Calculated properties

Q: What does r2SCAN+U give for Mn3Ca4SbO12 (space group P-1)?
A: The modulus of elasticity in shear is 88.9 GPa, the Young modulus is 228 GPa, the Poisson coefficient is 0.28, the density is 4.83 g/cm3, the bulk modulus under hydrostatic loading is 176 GPa and the universal anisotropy index (5G_V/GR + KV/KR − 6) is 0.18.

Q: What does a hydrogen-like model (on r2SCAN+rVV10's band mass) give for Cd on Ag's site in AgZnGaTe3 (space group Cm) (remark: a hydrogen-like estimate)?
A: The DD-RSH-CAM donor transition level below the conduction band minimum is 0.01 eV and the depth of the deepest CTL from the closest band edge (DD-RSH-CAM functional) is 0.01 eV.

Q: What does r2SCAN meta-GGA give for manganese on the indium site (Mn(In)) in amorphous In40O60 (avg. over sites) (remark: the same calculation in HSE06 failed its lab check; a learned potential made the glass; only 3 of 6 sites gave a value)?
A: The acceptor ionization energy (0/-) is 2.18 eV.

Task: estimate the r2SCAN+rVV10 result for C40 TaGe2.
Answer: calculated E_gap 0.0 eV
Measurements on it find a band gap of 0 eV (C40, a metal, no gap).

Q: What does PBEsol+U give for the (001) surface of Ruddlesden-Popper Sr2TiO4 (space group I4/mmm) (6.3 Å film) (remark: doubtful: it includes the strain energy of another functional's geometry)?
A: The surface energy σ is 0.7 J/m2.

Task: estimate the r2SCAN+rVV10 result for Ce3LaRb4S8 (space group R-3m) (T = 600 K).
Answer: median mean free path of heat carriers 13 nm, v_median of heat-carrying phonons 2.1 km s⁻¹ and median relaxation time τ of the heat carriers 5.5 ps

Q: What does r2SCAN with spin–orbit coupling give for p-type carriers in B-type Dy2O3?
A: The largest ratio of power factor to scattering time at 300 K is 17 ×10¹⁰ W/(m K² s), the largest ratio of power factor to scattering time at 600 K is 23 ×10¹⁰ W/(m K² s) and the largest ratio of power factor to scattering time at 900 K is 24 ×10¹⁰ W/(m K² s).

Q: What does r2SCAN meta-GGA give for Pt2PdCa4 (space group R-3m)?
A: The modulus of elasticity in shear is 25.9 GPa, the Young modulus is 67.4 GPa, the Poisson coefficient is 0.30, the density is 6.52 g/cm3, the bulk modulus under hydrostatic loading is 56.8 GPa and the universal anisotropy index (5G_V/GR + KV/KR − 6) is 0.26.

Task: estimate the PET-OMat-S (machine-learned potential) result for CuMoNb2 (space group P4/mmm).
Answer: second-order elastic constant C44 55.78 GPa, Poisson's ratio νH in the Hill approximation 0.342, longitudinal wave speed cL in a polycrystal 5.473 km s⁻¹, polycrystalline shear wave velocity 2.684 km s⁻¹ and θD from elastic constants 355.0 K

Task: estimate the r2SCAN meta-GGA result for Pd4Mg3 (space group R-3).
Answer: enthalpy of formation -0.7 eV/atom

Q: What does r2SCAN meta-GGA give for HfY10N12 (space group I4mm)?
A: The enthalpy of formation is -1.8 eV/atom.

Task: estimate the r2SCAN+rVV10 result for CoCa2O3 (space group Immm) (remark: the magnetic order is undecided).
Answer: magnetic moment per atom 0.2 μB/atom

Task: estimate the r2SCAN+rVV10 with HSE06 band edges result for a terbium monovacancy (V(Tb)) in TbKS2 (space group R-3m) (remark: further charges may be stable; 4f levels left out).
Answer: transition level ε(3+/+) measured from the VBM 0.41 eV, transition level ε(3+/+) measured down from the CBM 2.79 eV, transition level ε(+/2-) measured from the VBM 1.15 eV, transition level ε(+/2-) measured down from the CBM 2.04 eV, transition level ε(2-/3-) measured from the VBM 1.62 eV and transition level ε(2-/3-) measured down from the CBM 1.58 eV

Q: What does r2SCAN+rVV10 shifted to the HSE06 gap give for TlHgInCl2 (space group P21/m)?
A: The calculated offset of the absorption onset above the band gap is 0.64 eV, the energy at which direct absorption first reaches 10 per micrometre is 2.54 eV, the optical absorption coefficient for vertical transitions at a wavelength of 589 nm is 1.1 per μm and the ideal PCE at 0.5 μm absorber thickness (direct transitions only) is 15.5 %.

Q: What does DFT-LDA give for B3AlSb3As (space group Amm2) (under 1.5 GPa pressure) (remark: without LO-TO splitting)?
A: The highest optical phonon frequency at Γ is 616 cm^-1.

Task: estimate the r2SCAN+rVV10 with HSE06 band edges result for P-3m1 MgAl2C2(10-11) on C2/c ZnSiO3(110).
Answer: valence band offset of MgAl2C2 with respect to ZnSiO3 2.88 eV and conduction band offset of MgAl2C2 with respect to ZnSiO3 -0.14 eV

Q: What does r2SCAN+rVV10 give for Im-3m Li(110) on Pm-3m NdCd(110), fit 2?
A: The work of separation is 1.25 J/m2, the minimum distance across the interface d_min is 2.83 Å and the work function difference (Li minus NdCd) is -0.329 eV.

Q: What does r2SCAN meta-GGA give for CdAsP (space group I212121) (at 600 K)?
A: The grain-interior phonon thermal conductivity parallel to a at 100 nm grain size is 2.0 W/mK, the intragranular κ_lat along the b axis (grain size 100 nm) is 0.94 W/mK and the intragranular κ_lat along the c axis (grain size 100 nm) is 1.2 W/mK.

Task: estimate the HSE06 hybrid DFT result for half-Heusler BiNiHo.
Answer: Seebeck coefficient at zero doping and T = 300 K 156 μV K⁻¹, Seebeck coefficient at zero doping and T = 600 K 68 μV K⁻¹ and Seebeck coefficient at zero doping and T = 900 K 37 μV K⁻¹

Q: What does r2SCAN meta-GGA give for Ni4HoP2 (space group P42/mnm)?
A: The modulus of elasticity in shear is 85.3 GPa, the Young modulus is 222 GPa, the Poisson coefficient is 0.30, the density is 8.69 g/cm3, the bulk modulus under hydrostatic loading is 185 GPa and the universal anisotropy index (5G_V/GR + KV/KR − 6) is 0.21.

Task: estimate the PBEsol+SOC result for InCuSTe (space group R3m) (remark: doubtful: it includes the strain energy of another functional's geometry).
Answer: enthalpy of formation -0.3 eV/atom

Q: What does r2SCAN meta-GGA give for the (100) surface of Cu2MoO5 (space group C2/m) (ending in 2 O over Cu)?
A: The magnetic moment within the atomic spheres of the uppermost Cu atoms is 0.58 μB.

Task: estimate the r2SCAN meta-GGA result for Pd3Au2Zn2 (space group R-3m).
Answer: real permittivity ε′ at 633 nm -6.7 and Im(ε) at 633 nm 18

Q: What does r2SCAN meta-GGA give for Bi2Nb3S6 (space group P63/mcm) (remark: metallic, and in good metals electrons carry most of the heat)?
A: The Pugh ratio (K/G) is 2.70, the longitudinal sound velocity is 4.30 km s⁻¹, the transverse elastic wave velocity vt is 2.14 km s⁻¹, the Debye velocity is 2.40 km s⁻¹, the T_Debye is 252 K and the minimum lattice thermal conductivity is 0.59 W/mK.

Task: estimate the PBEsol+D3 result for In3AlBr12 (space group C2) (remark: doubtful: it includes the strain energy of another functional's geometry).
Answer: alloy formation enthalpy from the C2/m parent compounds InBr3 and AlBr3 3.418 meV/atom

Task: estimate the HSE06 hybrid DFT result for NpCu3Rb2F12 (space group C2).
Answer: calculated E_gap 3.9 eV

Task: estimate the HSE06 hybrid DFT result for GaBiO3 (space group Pcca).
Answer: double refraction at 248 nm calculated from HSE06 hybrid-functional bands 0.464 and n(248 nm, HSE06) 2.74

Task: estimate the r2SCAN+rVV10 result for C20H32CdN4O6S2 (space group P-1).
Answer: C 2p PDOS per atom integrated over occupied states 2.9, barycentre of the filled part of the C 2p band referenced to the valence band edge Ev -4.96 eV, O 2p PDOS per atom integrated over occupied states 4.9, barycentre of the filled part of the O 2p band referenced to the valence band edge Ev -3.21 eV, S 3p PDOS per atom integrated over occupied states 1.5 and barycentre of the filled part of the S 3p band referenced to the valence band edge Ev -6.85 eV

Q: What does r2SCAN with spin–orbit coupling give for p-type carriers in W2CuDyO8 (space group P-1) (remark: The undoped crystal's own electrons and holes change the coefficient by 10 μV/K or more up to 10¹⁸ per cm³ at 900 K, and the second set's often at heavier doping and lower temperature too. Those values hang on the gap, and on giving electrons and holes the same relaxation time. r2SCAN usually makes a gap too narrow. In the DFT code and without spin-orbit coupling, HSE06 gives these bands a gap of 2.37 eV)?
A: The Seebeck coefficient α for a doping density of 1e+18/cm³ at 300 K is 658 μV K⁻¹, the Seebeck coefficient α for a doping density of 1e+19/cm³ at 300 K is 460 μV K⁻¹, the Seebeck coefficient α for a doping density of 1e+20/cm³ at 300 K is 268 μV K⁻¹ and the Seebeck coefficient α for a doping density of 1e+21/cm³ at 300 K is 111 μV K⁻¹.

Q: What does r2SCAN with hybrid band edges give for amorphous Sc0.9Al0.1O1.5 on GaN (remark: a learned potential made the glass)?
A: The valence band offset of GaN with respect to Sc0.9Al0.1O1.5 is 0.938 eV.

Q: What does DFT-LDA give for a (10-10)-oriented Sc2C surface (space group P-3m1) (14.2 Å thin film)?
A: The work function Φ is 2.1 eV.

Q: What does r2SCAN meta-GGA give for TiFe3N4 (space group I-42m)?
A: The mean atomic volume is 11 A^3/atom.